Computed values

The (010) surface plane of orthorhombic ordered Mg0.5Zn0.5S in #62 (7.3 Å slab) was studied in HSE (remark: doubtful: the cells may differ in a second way, such as a distortion that only some of them made, so their differences needn't come from the stated change), where its surface EA equals 3.0 eV. A sheet of TlCuS in P4/nmm (1 layer) was studied in r2SCAN+SOC, where its surface EA equals 2.5 eV. The (001) surface plane of monoclinic ErBa2Cl7 in #14 (outermost layer Cl, subsurface Ba, Cl and Cl, from the bulk band edges) was studied in r2SCAN+rVV10 (remark: 4f levels left out), where its surface EA equals 1.6 eV.